According to r2SCAN, double perovskite AlSr₂SbO₆ has a formation energy per atom of -2.79 eV atom⁻¹.
According to r²SCAN+rVV10 shifted to the HSE06 gap, triclinic C₂₂H₁₆F₆O₂S₂ (P1̄) has a n (λ = 589 nm, E at 34° to c) of 1.59, a refractive index for 589 nm light polarised at an angle of 45° to the a-axis of 1.85 and a RI at 589 nm (vibration direction 28° from b) of 2.21.
At the r²SCAN+rVV10 shifted to the HSE06 gap level, NaSnBrCl2 (P21/m) shows a refractive index for 589 nm light polarised at an angle of 6° to the a-axis of 2.08, a real part of the refractive index for E ∥ b at 589 nm of 2.16 and a principal refractive index at 589 nm (axis nearly normal to the ab plane) of 2.19.
At the r²SCAN+rVV10 level, cubic Cs₂SBr₆ (Fm3̄m) shows an average Bader volume per Cs atom of 35.6 Å³, an average Bader volume per S atom of 14.1 Å³ and an average Bader volume per Br atom of 35.0 Å³.
At the HSE06 level, the monoclinic RbSO₂F (101̄) surface (P2₁/m) (S termination above 2 O, from the bulk band edges) shows an E_vac − E_VBM of 7.41 eV.
According to r2SCAN, tetragonal Ga₅CoCa (P4/mmm) has an elastic stiffness constant C11 of 163 GPa, an elastic stiffness constant C12 of 29.5 GPa, an elastic stiffness constant C13 of 43.7 GPa, an elastic stiffness constant C33 of 140 GPa, an elastic stiffness constant C44 of 56.0 GPa and an elastic stiffness constant C66 of 46.2 GPa.
According to r2SCAN, tetragonal PdCs₂Si₅Se₄S₈ (I4/mcm) has a formation energy per atom of -0.85 eV atom⁻¹.
According to r²SCAN+rVV10, Ti5P2Te4 (R-3m) has a density of states at the Fermi level with spin-orbit coupling of 0.35 per eV per atom.
At the r2SCAN level, cubic Al₂RhLi (Fm3̄m) shows a theoretical density of 5.05 g/cc, an energy relative to competing phases of -30 meV per atom, an E_coh of 4.29 eV atom⁻¹ and a DOS at the Fermi level of 0.35 per eV per atom.
According to PET-OMAD-S (machine-learned potential), tetragonal Bi₂CdPb₂ (I4/mmm) has a V/N of 35.1 Å^3/atom.
According to r2SCAN, rhombohedral AuCo₂Sc₄ (R3̄m) has a maximum sphere-projected spin moment of 1.08 μB.
At the r2SCAN level, tetragonal CoRhBaP₂ (I4̄m2) shows a V/N of 18.8 Å^3/atom.